First-principles data

Na₂AuO [#58] / r²SCAN / total spin moment 0.00 μB/formula unit
TlPb2InS4 [Cmmm] / r2SCAN+rVV10 / total spin moment 0.00 μB/formula unit
CdBeSe2 [I-42d] / HSE06 / total spin moment 0.00 μB/formula unit
NbBe₁₂ [#63] / r²SCAN / total spin moment 0.00 μB/formula unit
Sr2MnO3 [Immm] / PBEsol / total spin moment 3.19 μB/formula unit
TcO(SeO₃) [#11] / r2SCAN+rVV10 / total spin moment 0.00 μB/formula unit
BaRh2In5 [Immm] / r²SCAN / total spin moment 0.00 μB/formula unit